Simulation summary

ZrPtSb [Pnma] | r2SCAN | absorption of a small sphere in water (400 to 700 nm): 13 μm²/μm³ | absorption of a small sphere in water (700 to 1350 nm): 4.9 μm²/μm³
Mg2RhPt [Fm-3m] | r2SCAN | absorption of a small sphere in water (400 to 700 nm): 21 μm²/μm³ | absorption of a small sphere in water (700 to 1350 nm): 4.9 μm²/μm³
Fe2TaGa [Fm-3m] | r2SCAN | absorption of a small sphere in water (400 to 700 nm): 10 μm²/μm³ | absorption of a small sphere in water (700 to 1350 nm): 4.9 μm²/μm³
Mg5Au6Ge [Cmmm] | r2SCAN | absorption of a small sphere in water (400 to 700 nm): 10 μm²/μm³ | absorption of a small sphere in water (700 to 1350 nm): 2.1 μm²/μm³
MgSn [C2/m] | r2SCAN | absorption of a small sphere in water (400 to 700 nm): 8.5 μm²/μm³ | absorption of a small sphere in water (700 to 1350 nm): 3.8 μm²/μm³
ordered Ba0.5Sr0.5ZnBi2 [I4mm] | r2SCAN+rVV10 | absorption of a small sphere in water (400 to 700 nm): 9.8 μm²/μm³ | absorption of a small sphere in water (700 to 1350 nm): 9.3 μm²/μm³
BaAg2Bi2 [P4/nmm] | r2SCAN+rVV10 | absorption of a small sphere in water (400 to 700 nm): 14 μm²/μm³ | absorption of a small sphere in water (700 to 1350 nm): 8.7 μm²/μm³
PdPt12Zn3 [P4/mmm] | r2SCAN | absorption of a small sphere in water (400 to 700 nm): 15 μm²/μm³ | absorption of a small sphere in water (700 to 1350 nm): 2.6 μm²/μm³
ScRh2In [P4/mmm] | r2SCAN | absorption of a small sphere in water (400 to 700 nm): 15 μm²/μm³ | absorption of a small sphere in water (700 to 1350 nm): 4.4 μm²/μm³
Mn2TiSn [Fm-3m] | r2SCAN | absorption of a small sphere in water (400 to 700 nm): 17 μm²/μm³ | absorption of a small sphere in water (700 to 1350 nm): 5.3 μm²/μm³
ordered CaMg0.5Zn1.5Pt2 [P-4m2] | r2SCAN | absorption of a small sphere in water (400 to 700 nm): 22 μm²/μm³ | absorption of a small sphere in water (700 to 1350 nm): 4.5 μm²/μm³
Sc4Rh2PtIn [R-3m] | r2SCAN | absorption of a small sphere in water (400 to 700 nm): 22 μm²/μm³ | absorption of a small sphere in water (700 to 1350 nm): 7.4 μm²/μm³
SrPtZnSi2 [I-4m2] | r2SCAN | absorption of a small sphere in water (400 to 700 nm): 14 μm²/μm³ | absorption of a small sphere in water (700 to 1350 nm): 10 μm²/μm³
Pr2MoC2 [P42/mnm] | r2SCAN | absorption of a small sphere in water (400 to 700 nm): 15 μm²/μm³ | absorption of a small sphere in water (700 to 1350 nm): 5.4 μm²/μm³
Mg2ZnGa3 [Fmmm] | r2SCAN | absorption of a small sphere in water (400 to 700 nm): 11 μm²/μm³ | absorption of a small sphere in water (700 to 1350 nm): 2.8 μm²/μm³
PdPtAuZn [F-43m] | r2SCAN | absorption of a small sphere in water (400 to 700 nm): 20 μm²/μm³ | absorption of a small sphere in water (700 to 1350 nm): 5.2 μm²/μm³